DFT results

According to r2SCAN meta-GGA, KAgO in R3m, #160 has a unit cell volume (hexagonal axes) of 692.4 Å³ and a number of atoms in the cell of 36.

According to r2SCAN meta-GGA, Au₂AgZn₄ in R-3m, #166 has a unit cell volume (hexagonal axes) of 347.9 Å³ and a number of atoms in the cell of 21.

According to MACE-MPA-0 (machine-learned potential), BaRhGa₃ in I4mm, #107 has a unit cell volume (10 atoms) of 222.9 Å³.

At the r2SCAN meta-GGA level, Li₅CaLaTe₂ in P4/nmm, #129 shows a unit cell volume (Z = 2) of 473.9 Å³.

At the r2SCAN meta-GGA level, Sr2HoBiO6 in P21/c shows a unit cell volume of 294.8 Å³ and a number of formula units Z of 2.

According to r2SCAN meta-GGA, HfTiN₂ in P4/mmm, #123 has a unit cell volume (4 atoms) of 42.68 Å³.

According to r2SCAN+D3(BJ), CdZn₂S₂Te in P3m1, #156 has a unit cell volume (6 atoms) of 144.3 Å³ and a volume per atom of 24.04 Å³.

At the r2SCAN+rVV10 level, TlAsS₂ in Cc, #9 shows a unit cell volume of 420.3 Å³, a number of formula units Z of 4 and a volume per atom of 26.27 Å³.

At the SevenNet-l3i5+D3(BJ) (machine-learned potential) level, Ti3SiO8 in P3m1 shows a unit cell volume (Z = 1) of 271.6 Å³ and a volume per atom of 22.63 Å³.

According to MACE-MPA-0 (machine-learned potential), FeCr₂CSn in P4/mmm, #123 has a unit cell volume (5 atoms) of 60.34 Å³.

At the SG4 level, CdHgZn₂Se₄ in P-42m, #111 shows a unit cell volume of 202.5 Å³ and a number of formula units Z of 1.

At the GFN1-xTB (tight binding) level, Ga₆NP₂As₃ in Cm, #8 shows a unit cell volume of 514.7 Å³, a number of atoms in the cell of 24 and a volume per atom of 21.45 Å³.

At the rev-vdW-DF2 level, HfSn₄Se₁₀ in P-3m1, #164 shows a unit cell volume (Z = 1) of 391.0 Å³ and a volume per atom of 26.07 Å³.

According to PET-OMAD-S (machine-learned potential), BAl3PSb3 in R3m has a unit cell volume (hexagonal axes) of 587.5 Å³ and a number of atoms in the cell of 24.

According to DFT (PBEsol), W₄Mo₃ in R3m, #160 has a unit cell volume (hexagonal axes, Z = 3) of 326.3 Å³ and a volume per atom of 15.54 Å³.

At the r2SCAN meta-GGA level, Y₂Co₂Ga in Immm, #71 shows a unit cell volume of 181.2 Å³ and a number of atoms in the cell of 10.

At the HSE06 hybrid DFT level, RbVOBr₂Cl₂ in C2, #5 (remark: doubtful: it relaxed to a cell whose proportions differ from the given one's by over 8%) shows a unit cell volume (14 atoms) of 467.4 Å³ and a volume per atom of 33.39 Å³.

According to HSE06 hybrid DFT, K₂Ti₂O₅ in C2/m, #12 has a unit cell volume (Z = 2) of 281.9 Å³.

At the PET-OMat-S (machine-learned potential) level, Zr₄FeNi in P4/mmm, #123 shows a unit cell volume (6 atoms) of 110.2 Å³ and a volume per atom of 18.36 Å³.

At the PET-OMAD-S (machine-learned potential) level, In₂Al₃N₄P in I-4m2, #119 shows a unit cell volume (20 atoms) of 274.0 Å³.

At the r2SCAN meta-GGA level, CsMg2Zn2P3 in Pmmm shows a unit cell volume (8 atoms) of 185.4 Å³.

According to HSE06 hybrid DFT, MgHg₃S₂Te₂ in R3m, #160 has a unit cell volume (hexagonal axes) of 721.5 Å³ and a number of formula units Z of 3.

At the r2SCAN+rVV10 level, Ag2ZnSiSe4 in Pc shows a unit cell volume of 380.6 Å³ and a number of atoms in the cell of 16.

According to r2SCAN meta-GGA, MgPtZn in Pm, #6 has a unit cell volume (6 atoms) of 91.79 Å³.